Calculated properties

DFT (r2SCAN) run on monoclinic Be1 Ca2 N2 in P2_1/c, no. 14 finished: modulus of rigidity (G) = 38 GPa, Young's modulus E = 95 GPa
DFT (r2SCAN) run on PtZnAl2 in Cmcm finished: modulus of rigidity (G) = 47.5 GPa, Young's modulus E = 124 GPa, Poisson's ratio ν = 0.30, crystal density = 8.37 g/cm3, inverse volume compressibility = 81.3 GPa, A^U = 5.0
r²SCAN+U run on orthorhombic Cr1 Cs1 F6 Mg1 in Imma, no. 74 finished: modulus of rigidity (G) = 37 GPa, Young's modulus E = 93 GPa
DFT (r2SCAN) run on Mg8B5N10I in Imma finished: modulus of rigidity (G) = 27.1 GPa, Young's modulus E = 73.1 GPa, Poisson's ratio ν = 0.35, crystal density = 2.42 g/cm3, inverse volume compressibility = 77.9 GPa, A^U = 1.7